DFT results

rhombohedral CsICl₂ (#166)
functional: r2SCAN+rVV10 shifted to the HSE06 gap
RI at 589 nm (polarization ⊥ c): 1.72
c-axis refractive index at 589 nm: 2.46
measured: refractive index 1.637 (at 589 nm, in the basal plane), refractive index 2.15 (at 589 nm, along c)

orthorhombic Pd₈AlSb₂ (#71)
functional: r²SCAN
shortest Pd–Al distance: 2.58 Å
shortest Pd–Sb distance: 2.64 Å

Ca2ZrIr4Ge3 (P-4m2)
functional: r²SCAN
interband ε_2 at 0.5 eV: 38
interband ε_2 at 0.75 eV: 26
interband ε_2 at 1 eV: 18
interband ε_2 at 1.25 eV: 19
interband ε_2 at 1.5 eV: 21
interband ε_2 at 2 eV: 16

tetragonal LiNiGa₆ (#123)
functional: PBEsol
minimum optical phonon frequency ω_min at the Γ point (imaginary modes negative): 57.01 cm⁻¹

orthorhombic NiPdAgIn (#47)
functional: WC
computed band gap: 0.00 eV

monoclinic Cu₃O₂(AsF₆) (#12)
functional: r2SCAN+rVV10
remark: has imaginary modes; may be too low, without LO-TO splitting
largest phonon frequency in the Brillouin zone: 784 cm⁻¹

monoclinic Mn₅Si(112̄) surface (#12)
functional: r²SCAN
r²SCAN adsorption energy of O: -1.51 eV
r²SCAN adsorption energy of N: -1.08 eV
r2SCAN-calculated ΔΔE_ads(N − O): 0.426 eV

tetragonal InGaP₂(100) [zincblende (110)]/cubic Si(110), lattice match 3
functional: r2SCAN+rVV10
interfacial work of separation: 2.75 J m-2
shortest interfacial contact distance: 2.26 Å
interface dipole potential step: -0.01 eV

cubic Y₂Ni₆B (#225)
functional: r²SCAN
local magnetic moment on Ni: 0.18 μ_B
local magnetic moment on B: 0.04 μ_B

ferroelectric orthorhombic HfO₂(110)/cubic BaSnO₃(110)
functional: r2SCAN+rVV10
interfacial work of separation: 2.25 J m-2
shortest interfacial contact distance: 1.98 Å
interface dipole barrier: -0.486 eV

monoclinic CaRhGe₂ (#12), neutral V_{Ge} (site 3 of 3), cell size N_atoms = 32
functional: PBEsol
DOS within ~0.4 eV of E_F: 0.498 states/eV per atom

CdSe(0001)/Cr₃Si interface
functional: r²SCAN
interface energy per unit area: 1.62 J m-2

cubic HgSnBi₂ (#221)
functional: HSE06
remark: doubtful: it includes the strain energy of another functional's geometry
energy relative to the ordered Fm3̄m structure: 3.298 meV atom⁻¹

orthorhombic YNi₂AsN (#63)
functional: r²SCAN
interband ε_2 at 3 eV: 10
interband ε_2 at 5 eV: 6.6

monoclinic MgCd₂O₃ (#9)
functional: WC
volume: 14.8 Å3/atom

monoclinic LiLa₂NbO₆ (#14), conduction electrons
functional: r2SCAN with spin–orbit coupling
Seebeck coefficient α for a doping density of 1e+18/cm³ at 900 K: -789 μV/K
Seebeck coefficient α for a doping density of 1e+19/cm³ at 900 K: -591 μV/K
Seebeck coefficient α for a doping density of 1e+20/cm³ at 900 K: -393 μV/K
Seebeck coefficient α for a doping density of 1e+21/cm³ at 900 K: -200 μV/K